First-principles data

(10-11) rhombohedral Y2Co17 surface, terminated by half a plane of Co, with YCo2 beneath by DFT (r2SCAN) → outer atoms move out from slab middle (Co) -0.09 Å
(021) La2Al2Ge surface [Cmcm], La-terminated, with La and Al beneath by DFT (r2SCAN) → outer atoms move out from slab middle (La) -0.18 Å
(100) V2C surface [Pnma], V-terminated, with C beneath by DFT (r2SCAN) → outer atoms move out from slab middle (V) -0.21 Å
SiO2 [P21/c], (100) surface, ending in O over Si by DFT (r2SCAN) → outer atoms move out from slab middle (O) -0.14 Å
(100) Y2CrS4 surface [Pca21], S-terminated, with 2 S beneath by DFT (r2SCAN) → outer atoms move out from slab middle (S) -0.17 Å
Sr3Al4O9 [P-1], (001) surface, ending in Al over 3 O by DFT (r2SCAN) → outer atoms move out from slab middle (Al) -0.25 Å
(110) Ag3SbO4 surface [P4122], AgO-terminated, with SbO2 beneath by DFT (r2SCAN) → outer atoms move out from slab middle (O) 1.05 Å, outer atoms move out from slab middle (Ag) -0.50 Å
K4Ru(NO2)6 [R-3], (10-11) surface, ending in O over KO by DFT (r2SCAN) → outer atoms move out from slab middle (O) -0.07 Å
TiFePt2 [I4/mmm], (112) surface, ending in TiFePt2 over TiFePt2 by DFT (r2SCAN) → outer atoms move out from slab middle (Ti) -0.05 Å, outer atoms move out from slab middle (Pt) -0.03 Å, outer atoms move out from slab middle (Fe) 0.06 Å
(010) orthorhombic MgGeN2 surface [Pna21], N-terminated, with MgGe beneath by DFT (r2SCAN) → outer atoms move out from slab middle (N) 0.01 Å
(010) Ag2CrTe4 surface [Imma], terminated by half a plane of Ag, with Te beneath by r²SCAN+rVV10 → outer atoms move out from slab middle (Ag) -0.85 Å
(10-10) Ca2RhAl3 surface [P63/mmc], Ca2Al-terminated, with 2 Al beneath by DFT (r2SCAN) → outer atoms move out from slab middle (Al) -0.05 Å, outer atoms move out from slab middle (Ca) 0.05 Å
(101) EuCo2As2 surface [I4/mmm], As-terminated, with Co beneath by DFT (r2SCAN) → outer atoms move out from slab middle (As) 0.03 Å
Rh6Sn4B [P63/mmc], (10-10) surface, ending in Rh2Sn3 over 4 Rh by DFT (r2SCAN) → outer atoms move out from slab middle (Sn) -0.11 Å, outer atoms move out from slab middle (Rh) -0.03 Å
BaMn2F6 [P-31m], (11-20) surface, ending in 2 F over F by r²SCAN+U → outer atoms move out from slab middle (F) -0.22 Å
Ba2Ir2Ga2B [C2/m], (001) surface, ending in Ba over Ga by DFT (r2SCAN) → outer atoms move out from slab middle (Ba) -0.08 Å
(010) TmOsB4 surface [Pbam], terminated by 2 B, with Tm beneath by DFT (r2SCAN) → outer atoms move out from slab middle (B) -0.09 Å
(110) InGa2N3 surface [Cmc21], InGaN-terminated, with N beneath by DFT (r2SCAN) → outer atoms move out from slab middle (In) -0.09 Å, outer atoms move out from slab middle (Ga) -0.27 Å, outer atoms move out from slab middle (N) 0.00 Å
Ba4Mn3ScO12 [R-3m], (0001) surface, ending in half a plane of Sc over 3 O by DFT (r2SCAN) → outer atoms move out from slab middle (Sc) -0.28 Å
La2O2(CN2) [P-3m1], (0001) surface, ending in O over La by DFT (r2SCAN) → outer atoms move out from slab middle (O) -0.03 Å
(101) CaZn2Si2 surface [I4/mmm], terminated by half a plane of Ca, with Zn beneath by DFT (r2SCAN) → outer atoms move out from slab middle (Ca) -0.34 Å
Ba2VO(PO4)2 [C2/c], (100) surface, ending in O over O and Ba by r²SCAN+U → outer atoms move out from slab middle (O) 0.01 Å
(110) AuGa2 surface [Fm-3m], AuGa2-terminated, with AuGa2 beneath by DFT (r2SCAN) → outer atoms move out from slab middle (Au) -0.02 Å, outer atoms move out from slab middle (Ga) 0.12 Å
VRh [Cmmm], (100) surface, ending in half a plane of Rh over V by DFT (r2SCAN) → outer atoms move out from slab middle (Rh) -0.17 Å